Simulation summary

Formula & Symmetry & Method & Remark & Computed E_g [eV] \\
\hline
TmTa2N4 & Cmcm & r2SCAN & 4f levels left out & 0.00 \\